## MgAgAs-type LuNiSb
LDA results
cell volume (Z = 4): 227.4 Å³
volume per atom: 18.95 Å³

## Ta2O3F3 [R-3m]
r2SCAN results
cell volume (hexagonal axes): 373.0 Å³
number of atoms in the cell: 24
volume per atom: 15.54 Å³

## FrRuF6 [R-3m]
HSE06 results
cell volume (hexagonal axes): 490.0 Å³
number of atoms in the cell: 24
volume per atom: 20.42 Å³

## Ga5Al2As3Sb4 [R3m]
PBEsol results
cell volume (hexagonal axes): 1099 Å³
number of formula units Z: 3

## delafossite AgInO2 [R-3m]
PBE0 results
cell volume (hexagonal axes, Z = 3): 177.5 Å³

## orthorhombic ZrPtSi [Pnma, #62]
PBE results
cell volume: 198.6 Å³
number of formula units Z: 4

## tetragonal SrMo2Si2C [P4/mmm, #123]
PBEsol results
cell volume: 97.04 Å³
number of atoms in the cell: 6
volume per atom: 16.17 Å³

## SnGeS3Se [Ima2]
PBEsol results
cell volume: 528.5 Å³
number of formula units Z: 4
volume per atom: 22.02 Å³

## orthorhombic Ge3SnO8 [Pmmm, #47]
r2SCAN results
cell volume (12 atoms): 120.3 Å³
volume per atom: 10.03 Å³

## orthorhombic RbNaRuO4 [Pnna, #52]
r2SCAN results
cell volume: 423.1 Å³
number of atoms in the cell: 28
volume per atom: 15.11 Å³

## B1 LaSb
RPBE results
cell volume (8 atoms): 288.4 Å³
volume per atom: 36.05 Å³

## cubic Sr3Sc2Si3O12 [Ia-3d, #230]
r2SCAN results
cell volume (Z = 8): 1976 Å³

## monoclinic HfZr2 [C2/m, #12]
r2SCAN results
cell volume (Z = 12): 817.6 Å³

## triclinic BaAg2CuV2O8 [P-1, #2]
r2SCAN results
cell volume: 382.5 Å³
number of atoms in the cell: 28

## cubic Cu2CdO4 [Fd-3m, #227]
r2SCAN results
cell volume: 638.1 Å³
number of atoms in the cell: 56

## RbGeCl3 [Amm2]
PET-MAD-S 1.6 (machine-learned potential) results
cell volume (Z = 4): 585.7 Å³

## Cs3KBr4 [I-43m]
r2SCAN results
cell volume: 623.4 Å³
number of formula units Z: 2

## hexagonal Na2SnTeO6 [P6_322, #182]
r²SCAN+rVV10 results
cell volume (20 atoms): 263.6 Å³
volume per atom: 13.18 Å³

## trigonal Cd6S3Se2Te [P3m1, #156]
Stillinger-Weber (force field) results
cell volume: 325.7 Å³
number of formula units Z: 1

## CsKPdC2 [C2/m]
r2SCAN results
cell volume: 532.6 Å³
number of formula units Z: 4

## NaOH [Pnma]
r2SCAN results
cell volume (12 atoms): 118.6 Å³

## orthorhombic TiNb5 [Cmmm, #65]
r2SCAN results
cell volume: 214.3 Å³
number of formula units Z: 2

## MgZnHgO3 [P2/m]
HSE06 results
cell volume: 143.8 Å³
number of atoms in the cell: 12
volume per atom: 11.98 Å³

## triclinic C7H8O2Se [P-1, #2]
r²SCAN+D3(BJ) results
cell volume (Z = 2): 353.1 Å³
volume per atom: 9.808 Å³